Simulation summary

| Crystal | Space group | System | Theory | Result |
|---|---|---|---|---|
| PbCu4SiS4Se2 | Cm | ε_biax = -1.2% in the (001) plane | DFT-LDA | density of states within about 0.4 eV of the Fermi level 0.331 states/eV per atom |
| intermetallic SrIr5Zn7 | C2 | neutral Ir monovacancy (next to 4 Ir and 6 Zn), supercell of 26 atoms | HSE12 | density of states within about 0.4 eV of the Fermi level 0.299 states/eV per atom |
| InZr2N MAX phase | - | B dopant on a N site, 1 of 8 replaced | MS0 | density of states within about 0.4 eV of the Fermi level 0.374 states/eV per atom |
| B5Al3PSb7 | Pmm2 | -2.4% strain along the [100] axis, no transverse cell relaxation | GGA-PBEsol | density of states within about 0.4 eV of the Fermi level 0.124 states/eV per atom; energy relative to the unstrained cell 4.808 meV/atom; uniaxial stress, positive in tension -3.255 GPa |
| SnWMoSe6 | Cm | - | rev-vdW-DF2 | density of states within about 0.4 eV of the Fermi level 0.350 states/eV per atom |
| hafnium nickel silicide (HfNiSi2) | P4/nmm | - | MS-B86bl | density of states within about 0.4 eV of the Fermi level 0.591 states/eV per atom |
| intermetallic CaPd2Ag4 | I4/mmm | neutral Pd on the Ag site, supercell of 28 atoms | vdW-DF3-opt1 | density of states within about 0.4 eV of the Fermi level 0.366 states/eV per atom |
| ZrPtGa | P63/mmc | neutral Pt vacancy, 36-atom cell | HISS | density of states within about 0.4 eV of the Fermi level 0.445 states/eV per atom |